DFT results

With r2SCAN meta-GGA, we obtain for BaPbO₂ (C2/c) a net magnetic moment per f.u. of 0.00 μB.
With DFT (PBEsol), we obtain for gallium orthoniobate (GaNbO₄) (I4₁md) a net magnetic moment per f.u. of 0.00 μB.
With optB88-vdW, we obtain for CrMn₃Te₄ (C2/m) (remark: another spin order may be lower) a net magnetic moment per f.u. of 0.89 μB.
Calculations on Mn₂FeSn (F4̄3m) with rMGGAC (remark: doubtful; another spin order may be lower) yield a net magnetic moment per f.u. of 1.34 μB.
With HSE06 hybrid DFT, we obtain for AuMnZrS₄ (Imma) (remark: another spin order may be lower) a net magnetic moment per f.u. of 4.00 μB.
With HSE06 hybrid DFT, we obtain for Hf₂CrN₃ (Immm) (remark: another spin order may be lower) a net magnetic moment per f.u. of 2.76 μB.
Calculations on InSb₃Se₆ (R3m) with HSE06+D3 yield a net magnetic moment per f.u. of 0.00 μB.
Calculations on ScOI (Pmmn) with r2SCAN+rVV10 yield a net magnetic moment per f.u. of 0.00 μB.
Calculations on AlTiN (I4₁md) with r2SCAN meta-GGA yield a net magnetic moment per f.u. of 0.00 μB.
Calculations on Sr2MgAg2 (C2/c) with revTPSS yield a net magnetic moment per f.u. of 0.00 μB.
With LAK, we obtain for Mn4C2AsCl (P-6m2) (remark: another spin order may be lower) a net magnetic moment per f.u. of 11.50 μB.
With DFT (PBE), we obtain for ThCr2Si2-type HoIr₂Si₂ (remark: 4f moments left out) a net magnetic moment per f.u. of 0.00 μB.
Calculations on SnRu2Se4 (P63/mmc) with r2SCAN+rVV10 (remark: the magnetic order is undecided) yield a net magnetic moment per f.u. of 0.51 μB.
With r2SCAN+U, we obtain for Rb₂MgV₂O₇ (P4̄2₁m) a net magnetic moment per f.u. of 0.00 μB.
With r2SCAN+rVV10, we obtain for Li2Sn2TeSe2 (R-3m) a net magnetic moment per f.u. of 0.00 μB.
Calculations on columbite-type nickel(II) niobate with HSE06 hybrid DFT yield a net magnetic moment per f.u. of 2.00 μB.
Calculations on Zr₈O₈TeSe₃S₄ (P4mm) with r2SCAN+rVV10 yield a net magnetic moment per f.u. of 0.00 μB.
With DFT (PBEsol), we obtain for Ba₂LaRuS₅O (I4mm) (remark: not the ground state) a net magnetic moment per f.u. of 2.18 μB.
Calculations on ReB2-type tungsten diboride (P6₃/mmc) with optB86b-vdW yield a net magnetic moment per f.u. of 0.00 μB.
With r2SCAN meta-GGA, we obtain for RbZr₅S₈ (C2/m) (remark: the magnetic order is undecided) a net magnetic moment per f.u. of 0.00 μB.
Calculations on Ru₅Co (P3̄m1) with r2SCAN meta-GGA (remark: another spin order may be lower) yield a net magnetic moment per f.u. of 1.61 μB.
Calculations on LaTi3O6 (P21/m) with r2SCAN+U yield a net magnetic moment per f.u. of 0.00 μB.
With r2SCAN meta-GGA, we obtain for Bi₃SbAs₂ (P3m1) a net magnetic moment per f.u. of 0.00 μB.
Calculations on CaPd₃H (Pm3̄m) with r2SCAN meta-GGA yield a net magnetic moment per f.u. of 0.00 μB.
Calculations on RhNi₆Au (P4/mmm) with r2SCAN meta-GGA (remark: another spin order may be lower) yield a net magnetic moment per f.u. of 5.54 μB.
With RPBE, we obtain for MnCoPd₃Fe₃ (Pmm2) (remark: another spin order may be lower) a net magnetic moment per f.u. of 15.20 μB.
With r2SCAN+rVV10, we obtain for WC-type tantalum monoarsenide a net magnetic moment per f.u. of 0.00 μB.
Calculations on Ba₃Ti₃O₆(BO₃)₂ (P6̄2m) with r2SCAN meta-GGA yield a net magnetic moment per f.u. of 0.00 μB.
With HSEsol, we obtain for Hg₈Cd₇PdO₁₆ (P2₁/c) a net magnetic moment per f.u. of 0.00 μB.
Calculations on Pr₂Co₃CuB₄ (C222) with r2SCAN+SOC (remark: another spin order may be lower) yield a net magnetic moment per f.u. of 4.48 μB.
With r2SCAN+U, we obtain for MnSbO₃ (Pnma) (remark: the magnetic order is undecided) a net magnetic moment per f.u. of 0.00 μB.
With DFT (PBE), we obtain for SrLuInBr₆ (P3̄1c) a net magnetic moment per f.u. of 0.00 μB.